InRhTb in P-62m, hexagonal was studied in r2SCAN, where its energy above the convex hull equals 6 meV/atom, its D(EF) equals 0.60 per eV per atom, its band value of the electronic specific heat coefficient equals 4.23 mJ/(mol K²) and its density equals 9.87 g/cm3.
Within r2SCAN, CaMgY in I4mm, tetragonal is found to have an energy above the convex hull of 75 meV/atom, an E_coh of 2.64 eV/atom, a D(EF) of 1.03 per eV per atom, a band value of the electronic specific heat coefficient of 7.29 mJ/(mol K²) and a density of 2.63 g/cm3.